{"compound": "CuF4Rb", "space_group": "Cmcm, #63", "method": "r²SCAN", "crystal density [g/cm³]": 4.30, "cohesive energy Ec [eV per atom]": 3.52}